Calculated properties

compound	symmetry	functional	result
monoclinic CuInO<sub>5</sub>As	C2/c, No. 15	r2SCAN+rVV10	unit cell volume (32 atoms) 401.6 Å³
Sr3RhBi3	C2/m	r2SCAN+rVV10	unit cell volume 894.3 Å³; number of formula units Z 4
monoclinic vanadyl phosphate	C2/c, No. 15	HSE06 hybrid DFT	unit cell volume (Z = 4) 316.7 Å³
K2PuCl6	P-3m1	HSE06 hybrid DFT	unit cell volume (Z = 1) 277.3 Å³